[r2SCAN+U] Ba2MnScO5 (Pmc21): net magnetization = 0.0 μB per atom
[DFT-r2SCAN] Mg2Pt4Si (I4/mmm): ρ(300 K) = 6 μΩ cm
[DFT-r2SCAN] Cs3(PF6)2I (R-3c): net magnetization = 0.0 μB per atom
[r2SCAN+rVV10] Cs2BaCl4 (I-42d): net magnetization = 0.0 μB per atom
[DFT-r2SCAN] Cd2Mn3O8 (C2/m): density = 5.90 g/cm3, energy relative to competing phases = -40 meV per atom, crystal binding energy relative to isolated atoms = 4.51 eV/atom
[DFT-HSE06] Ca4Si3O9(OH)2 (Ama2): computed band gap Eg = 6.6 eV
[DFT-PBEsol] ScRh2In (P4/mmm): e-ph-limited resistivity at 300 K, minimised over current direction = 11.29 μΩ cm, ρ_max/ρ_min over crystal directions = 15.14, phonon-limited electrical resistivity at 77 K from the Ziman formula = 2.72 μΩ cm, relative temperature coefficient of the electron-phonon resistivity, d(ln ρ)/dT, at 300 K = 0.36 % per K, electron mean free time in the Drude model at 300 K = 26.1 fs, plasma frequency (PBEsol) = 3.38 eV
[DFT-r2SCAN] NaMg2CdIn2 (P4/mmm): net magnetization = 0.0 μB per atom
[HSE06@PBE] ordered Mg0.5Cd0.5S0.25Se0.25Te0.5 (Pmm2), -0.5% (001) biaxial strain: computed band gap Eg = 1.9 eV
[DFT-PBE] HfTaV4 (F-43m): formation enthalpy = 0.0 eV/atom
[a calculation of effective masses (r2SCAN on HSE06's structure, without spin-orbit coupling)] Na2Al2O(BO3)2 (P-3m1): avg. mh* = 1.67 mₑ, electron density-of-states effective mass = 0.57 mₑ, electron effective mass in the lightest direction = 0.53 mₑ, effective electron mass mn* in the direction of largest mass = 0.60 mₑ, interband spacing to the next-higher band at the electron band edge = 2.92 eV, hole density-of-states effective mass = 3.92 mₑ
[SevenNet-l3i5 (machine-learned potential)] TiTaRu2 (P4/mmm): mean atomic volume = 15 Å3/atom
[DFT-r2SCAN] ordered Hg0.5Cd0.5S (P-4m2): formation enthalpy = -0.5 eV/atom
[DFT-r2SCAN] AlB2-type vanadium diboride (P6/mmm): D(E) averaged from about 0.2 eV below to about 0.2 eV above EF = 0.379 states/eV per atom, average Fermi velocity = 5.139 10⁵ m/s
[EAM (force field)] FeAg3 (Pm-3m) (remark: not the ground state): Hill-averaged shear modulus GH = 46.62 GPa, Young's modulus (Voigt–Reuss–Hill average) = 125.1 GPa, maximum zone-centre phonon frequency ω_max of the modelled cell = 204.7 1/cm, ΔH_mix from the Fm-3m end members Ag and Fe = -14.67 meV per atom, VRH Poisson's ratio = 0.342, longitudinal wave speed cL in a polycrystal = 4.438 km/s
[DFT-HSE06] TlBa2Ta3O10 (P4/mmm): computed band gap Eg = 3.3 eV